DFT results

At the r2SCAN with spin–orbit coupling level, positive charge carriers (holes) in SrGaF5 (C2/c) (remark: The holes are so heavy that they may hop rather than move in bands, which the calculation assumes) shows a thermoelectric power (TEP) at 300 K with doping of 1e+18 per cubic centimetre of 819 uV/K, a thermoelectric power (TEP) at 300 K with doping of 1e+19 per cubic centimetre of 621 uV/K, a thermoelectric power (TEP) at 300 K with doping of 1e+20 per cubic centimetre of 423 uV/K and a thermoelectric power (TEP) at 300 K with doping of 1e+21 per cubic centimetre of 228 uV/K.

At the OFR2 level, NaAuBaSe2 (P2/c) shows a formation enthalpy of -1.28 eV per atom.

At the r²SCAN level, Sc6Zn23Ge (Fm-3m) shows a plasma frequency ω_p of 3.30 eV, a Fermi-surface rms average of v_F of 4.35 ×10⁵ m/s and a ρλ of 21.7 ×10⁻¹⁶ Ω m².

At the PBEsol level, Ti3Cu4Al (Pmm2) shows a density of states within about 0.4 eV of the Fermi energy of 0.677 states/eV per atom.